Computed values

AlIO3Ti in R-3 by DFT (r2SCAN) => volume of the conventional unit cell (hexagonal axes) 735.8 Å³, number of atoms in the cell 36
polar orthorhombic HfO2 in Pca2_1 by DFT (PBE) (remark: doubtful) => unit cell volume 136.9 Å³, number of atoms in the cell 12, volume per atom 11.40 Å³
Cd2HgSeTe2 in P3m1 by PET-MAD-S 1.6 (machine-learned potential) => volume of the unit cell (Z = 1) 199.1 Å³, volume per atom 33.18 Å³
strontium palladium rhodium oxide Sr8PdRh3O16 in I-4 by DFT (r2SCAN) => unit cell volume (Z = 2) 770.6 Å³, volume per atom 13.76 Å³